DFT results

AlSc₃B (Pm-3m), (221)-oriented surface | r²SCAN | surface energy: 1.58 J/m2